Computed values

Pd2AgSn2 (P-3m1) was studied in PBEsol+DMFT, where its electronic specific heat coefficient Cel/T equals 3.570 mJ/(mol K²).

Nb3S2 (I4/mmm) was studied in r2SCAN+rVV10, quasi-harmonic to first order, at constant pressure, with the electrons' part, if any, where its heat capacity at constant pressure at 300 K (r2SCAN) equals 115.5 J/(mol K).

Sc3RuGa2Al3 (P-62m) was studied in PBEsol+DMFT, where its electronic specific heat coefficient Cel/T equals 10.395 mJ/(mol K²).

A thin film exposing the (10-10) face of Ta2Nb (~12 Å slab cut parallel to the {211} planes of the cubic parent structure) was studied in PBEsol+DMFT, where its electronic specific heat coefficient Cel/T equals 11.100 mJ/(mol K²).

NiAs-type nickel polonide (NiPo) was studied in r2SCAN, where its cohesive energy (E_coh) equals 3.37 eV atom⁻¹, its DOS at the Fermi level equals 0.60 per eV per atom, its unrenormalized Sommerfeld coefficient γ0 equals 2.84 mJ/(mol K²), its calculated density equals 11.01 g cm⁻³ and its E_form (SOC) equals 0.138 eV atom⁻¹.

Within r2SCAN, Sr3Ga4Al2 (P-6m2) is found to have an E above hull of 13 meV per atom, a cohesive energy (E_coh) of 3.15 eV atom⁻¹, a DOS at the Fermi level of 0.42 per eV per atom, an unrenormalized Sommerfeld coefficient γ0 of 8.82 mJ/(mol K²) and a calculated density of 4.15 g cm⁻³.

beta-Ca3Al2N4 was studied in r2SCAN, where its heat capacity at constant volume (50 K) equals 16.2 J/(mol K), its heat capacity at constant volume (100 K) equals 59.4 J/(mol K), its heat capacity at constant volume (200 K) equals 129.6 J/(mol K), its heat capacity at constant volume (298 K) equals 167.4 J/(mol K), its heat capacity at constant volume (600 K) equals 207.0 J/(mol K) and its heat capacity at constant volume (1000 K) equals 217.8 J/(mol K).

YPd2Ge2 (I4/mmm) was studied in r2SCAN, where its heat capacity at constant volume (50 K) equals 47.5 J/(mol K), its heat capacity at constant volume (100 K) equals 89.0 J/(mol K), its heat capacity at constant volume (200 K) equals 113.5 J/(mol K), its heat capacity at constant volume (298 K) equals 119.5 J/(mol K), its heat capacity at constant volume (600 K) equals 123.5 J/(mol K) and its heat capacity at constant volume (1000 K) equals 124.0 J/(mol K).